{"formula": "YScSe3", "sg": "C2/m", "case": "Zr on Y's site", "xc": "HSE06", "transition level above valence band (+1/0) [eV]": 1.43, "transition level below conduction band (+1/0) [eV]": 0.01}
{"formula": "a-As₀.₀₅Te₀.₇₈Se₀.₀₆S₀.₁₁", "xc": "r²SCAN+rVV10", "remark": "a learned potential made the glass; its conductivities tend to be high", "Cahill-Pohl minimum thermal conductivity at 300 K [W/(m K)]": 0.23, "Cahill-Pohl minimum thermal conductivity at high temperature [W/(m K)]": 0.23, "longitudinal speed of sound [km/s]": 2.14, "transverse speed of sound [km/s]": 1.13}
{"formula": "Sr(OH)₂·H₂O", "sg": "Pmc2₁, no. 26", "xc": "r²SCAN and r²SCAN+rVV10", "largest Pockels coefficient [pm/V]": 0.59, "largest n3r [pm/V]": 2.44, "largest n3r over the permittivity along the field [pm/V]": 0.36}
{"formula": "Ni₂PdSe₆", "sg": "C2/m, no. 12", "xc": "r²SCAN+rVV10", "elastic constant (C46) [GPa]": 23.3}
{"formula": "BaAu3In2", "sg": "Cmcm", "xc": "r²SCAN", "plasma frequency [eV]": 3.96, "rms Fermi velocity [×10⁵ m/s]": 5.56, "resistivity times mean free path [×10⁻¹⁶ Ω m²]": 19.8, "lowest plasma frequency [eV]": 3.26, "highest plasma frequency [eV]": 4.42, "resistivity times mean free path along best axis [×10⁻¹⁶ Ω m²]": 16.6}
{"formula": "Pd3Cd", "sg": "Pm-3m", "xc": "PBEsol", "theoretical band gap [eV]": 0.00}
{"formula": "MgPd₃Ag", "sg": "C2/c, no. 15", "xc": "r²SCAN", "colour CIELAB (L*)": 80, "colour CIELAB (a*)": 1, "colour CIELAB (b*)": 4, "colour CIELAB (C*)": 4}
{"formula": "CrBrF₆", "sg": "P2₁, no. 4", "xc": "r²SCAN+rVV10", "hole mass (along b) [m_e]": 8.8, "hole mass (along a) [m_e]": 20}
{"formula": "Ca2Pt3Rh", "sg": "R-3m", "xc": "r²SCAN", "density of states within about 0.2 eV of the Fermi level [states/eV per atom]": 0.366, "Drude plasma energy (mean over directions) [eV]": 4.161, "Drude plasma energy (in the basal plane) [eV]": 4.194, "Drude plasma energy (along c) [eV]": 4.095, "resistivity times mean free path, ρλ (mean over directions) [10⁻¹⁶ Ω m²]": 18.48, "resistivity times mean free path, ρλ (in the basal plane) [10⁻¹⁶ Ω m²]": 18.24}
{"formula": "SrAu₂Zn₃", "sg": "C2/m, no. 12", "xc": "r²SCAN", "resistivity times mean free path along worst axis [×10⁻¹⁶ Ω m²]": 41.3}
{"formula": "Sc₃Ru₅Si₂", "sg": "P4/mbm, no. 127", "xc": "r²SCAN", "permittivity at 633 nm (ε1)": 7.3, "permittivity at 633 nm (ε2)": 13}
{"formula": "SrCo4B4", "sg": "P42/n", "xc": "r²SCAN", "volume [Å³ per atom]": 10.5}